First-principles data

r²SCAN+U gives Na<sub>6</sub>Cu<sub>9</sub>(PO<sub>4</sub>)<sub>8</sub> (P-1, triclinic) a unit cell volume of 625.9 Å³ and a number of atoms in the cell of 55.
DFT (r2SCAN) predicts that Ni<sub>4</sub>Al<sub>7</sub>Se<sub>2</sub> (P-3m1, trigonal) has a unit cell volume (26 atoms) of 430.6 Å³.
r²SCAN+U gives Ni5Al6O8(AsO4)4 (C2/m) a unit cell volume of 783.1 Å³, a number of atoms in the cell of 78 and a volume per atom of 10.04 Å³.
hybrid DFT (HSE06) predicts that KTlZnSiTe4 (I222) has a unit cell volume of 508.3 Å³ and a number of atoms in the cell of 16.
DFT-PBE gives epsilon-Ag<sub>3</sub>Sn a unit cell volume (Z = 2) of 155.6 Å³.
hybrid DFT (HSE06) predicts that CoCu<sub>15</sub> (P-6m2, hexagonal) has a unit cell volume (Z = 1) of 193.3 Å³ and a volume per atom of 12.08 Å³.
TM gives Ta<sub>3</sub>W<sub>5</sub> (R32, rhombohedral) a unit cell volume (hexagonal axes, Z = 3) of 403.3 Å³ and a volume per atom of 16.80 Å³.
PET-OMAD-S (machine-learned potential) predicts that Ta<sub>5</sub>VN<sub>3</sub> (Cm, monoclinic) has a unit cell volume of 227.9 Å³ and a number of atoms in the cell of 18.
optB88-vdW gives Hf<sub>2</sub>CB (R-3m, rhombohedral) a unit cell volume (hexagonal axes, Z = 3) of 159.5 Å³ and a volume per atom of 13.29 Å³.
DFT (r2SCAN) predicts that Li<sub>2</sub>Cu<sub>2</sub>In (P4<sub>1</sub>2<sub>1</sub>2, tetragonal) has a unit cell volume (20 atoms) of 282.8 Å³ and a volume per atom of 14.14 Å³.
MACE-MPA-0 (machine-learned potential) predicts that PtAu (Pmmn) has a unit cell volume (4 atoms) of 67.23 Å³ and a volume per atom of 16.81 Å³.
MS-B86bl gives K<sub>4</sub>SSe (P4/mmm, tetragonal) a unit cell volume of 230.4 Å³, a number of formula units Z of 1 and a volume per atom of 38.40 Å³.